## orthorhombic ordered SnSbO2I0.5Cl0.5 (space group Amm2)
MACE-MPA-0 (machine-learned potential) results
volume of the unit cell: 418.6 Å³
number of atoms in the cell: 20

## rhombohedral Co7Mo4Ti2 (space group R3m)
DFT-PBEsol results
volume of the unit cell (hexagonal axes, 39 atoms): 479.4 Å³